* B6 Ba4 Be2 Cl2 I1 Na1 O18 Zr2 (P4_2nm, #102): r²SCAN ε∞ (r2SCAN) 3.11
* chalcopyrite Ga2AsP (I-42d): r²SCAN ε∞ (r2SCAN) 10.35
* O9 Sc1 Ta3 (P2_1/m, #11): r²SCAN ε∞ (r2SCAN) 5.14
* As2 Ba1 P1 (C2/m, #12): r²SCAN ε∞ (r2SCAN) 10.02
* CuPt-ordered GaAlAs2 (R3m): r²SCAN ε∞ (r2SCAN) 9.80